At the r2SCAN meta-GGA level, NiPtV in #47 shows a formation energy of -0.44 eV per atom.

According to r2SCAN meta-GGA, Ag9Au17Gd in #8 has a shear modulus of 24 GPa and a Young's modulus of 68 GPa.

According to r2SCAN meta-GGA, CDyN2O2Tb in #156 has a formation energy of -2.42 eV per atom.

According to r2SCAN meta-GGA, In6La11Si4 in #139 has a mean Bader basin volume (La) of 25.7 Å³, a mean Bader basin volume (In) of 35.0 Å³ and a mean Bader basin volume (Si) of 34.6 Å³.

According to r2SCAN with HSE06 band edges, Fe on C's site in 3C-SiC in F-43m (in the growth that favours it most) has a formation energy with Fermi level at valence band top (charge +3) of 2.35 eV, a formation energy with Fermi level at valence band top (charge +1) of 3.82 eV, a formation energy with Fermi level at valence band top (charge 0) of 5.56 eV and a formation energy with Fermi level at valence band top (charge -1) of 8.75 eV.

According to r2SCAN+rVV10, a film of AgAlSe2(101) (I-42d) on ZnTe(110) (F-43m) has a work of separation of 0.278 J/m², a shortest distance across of 2.52 Å and an interface dipole of 0.0323 eV.

According to TM, AgCuAl6 in Fm-3m (remark: doubtful) has a density of states within about 0.2 eV of the Fermi level of 0.417 states/eV per atom.

According to r2SCAN meta-GGA, Mo4TaW4 in #139 has a density of states within about 0.2 eV of the Fermi level of 0.443 states/eV per atom.